Crystal	Symmetry	Functional	Result
Fe2Ca3O5Br2	I4/mmm	r2SCAN+U	calculated density 4.06 g cm⁻³; energy above the convex hull of competing phases 11 meV atom⁻¹
CrWO4	I41md	r2SCAN+U	calculated density 7.76 g cm⁻³
Bi2Au3Na2K	R-3m	r2SCAN+rVV10	calculated density 8.54 g cm⁻³; energy above the convex hull of competing phases 3 meV atom⁻¹; atomization energy per atom 2.83 eV per atom; DOS at the Fermi level 0.01 per eV per atom
MgHPO4	P2_1	r²SCAN	calculated density 2.91 g cm⁻³; energy above the convex hull of competing phases 58 meV atom⁻¹; atomization energy per atom 5.04 eV per atom